crystal; symmetry; case; method; theoretical band gap [eV]
Nb4Au(100) surface; C2/m, monoclinic; thickness t = 20.2 Å; DFT (PBEsol); 0.00
Mg3Y2O6; R3m; -; GW (G0W0 from HSE06); 4.36
AgIn2Bi; R3m, rhombohedral; -; hybrid DFT (HSE06); 0.00
Sr3TiAl2O9; P-3m1, trigonal; +0.5% (0001) biaxial strain; hybrid DFT (HSE06); 0.00